Calculated properties

## Co2Si (Pnma), (100) surface, ending in Co over Co and Si
r2SCAN meta-GGA results
local magnetic moment of the topmost Co atoms: 1.67 Bohr magnetons

## GdCd2 (P6/mmm), (0001) surface, ending in half a plane of Gd over 2 Cd
r2SCAN meta-GGA results
local magnetic moment of the topmost Gd atoms: 7.44 Bohr magnetons

## CsCl-type GdCd (No. 221), (110) face, GdCd-terminated, with GdCd beneath
r2SCAN meta-GGA results
local magnetic moment of the topmost Gd atoms: 7.43 Bohr magnetons

## trirutile Cr₂TeO₆, (001) face, CrO₂-terminated, with TeO₂ beneath
r2SCAN+U results
local magnetic moment of the topmost Cr atoms: 2.29 Bohr magnetons

## MnBe₂ (No. 194), (101̄0) face, terminated by a half-occupied layer of Be, with 2 Be and Mn₂Be beneath
r2SCAN meta-GGA results
local magnetic moment of the topmost Mn atoms: 3.46 Bohr magnetons

## MgNbF6 (C2/m), (100) surface, ending in half a plane of F over 2 F and MgNb
r2SCAN meta-GGA results
local magnetic moment of the topmost Nb atoms: 0.43 Bohr magnetons

## GdRhIn2 (Cmcm), (100) surface, ending in GdRhIn2 over GdRhIn2
r2SCAN meta-GGA results
local magnetic moment of the topmost Gd atoms: 7.08 Bohr magnetons

## ZrMnGe (Pnma), (100) surface, ending in Zr over Mn
r2SCAN meta-GGA results
local magnetic moment of the topmost Mn atoms: 3.81 Bohr magnetons

## Gd₂Ti₄O₁₁ (No. 15), (101̄) face, O-terminated, with O and Gd beneath
r2SCAN meta-GGA results
local magnetic moment of the topmost Gd atoms: 6.84 Bohr magnetons

## PrYbSe₃ (No. 63), (021) face, terminated by a half-occupied layer of Yb, with Se beneath
r2SCAN+rVV10 results
remark: 4f moments left out
local magnetic moment of the topmost Yb atoms: 0.54 Bohr magnetons

## PuS (No. 166), (0001) face, terminated by a half-occupied layer of S, with Pu beneath
r2SCAN meta-GGA results
local magnetic moment of the topmost Pu atoms: 4.91 Bohr magnetons